monoclinic In$_{2}$Si$_{2}$O$_{7}$ (indium disilicate) (C2/m) by DFT-HSE06 (remark: or more) => minimum vertical separation between the two lowest conduction bands near the CBM (HSE06) 3 eV